Simulation summary

formula	symmetry	system	functional	result
Sc<sub>3</sub>PdNi<sub>2</sub>	P4/mmm	-	HSE06	formation energy -0.68 eV/atom
ordered Cd<sub>0.875</sub>Zn<sub>0.125</sub>Te	F-43m	electron transport	HSE06+SOC	highest power factor over relaxation time (300 K) 1.2 ×10¹⁰ W/(m K² s); highest power factor over relaxation time (600 K) 3.4 ×10¹⁰ W/(m K² s); highest power factor over relaxation time (900 K) 6.1 ×10¹⁰ W/(m K² s)
CaScInCl<sub>6</sub>	P-31c	-	r2SCAN+SOC	valence spin splitting 0.00 meV; valence spin splitting coefficient α 0.00 eV Å; conduction spin splitting 0.00 meV; conduction spin splitting coefficient α 0.00 eV Å
tetragonal FePt(101) grown on TiO<sub>2</sub>(101) (P4<sub>2</sub>/mnm)	-	-	r2SCAN+rVV10	shortest distance across 1.89 Å; interface dipole 0.101 eV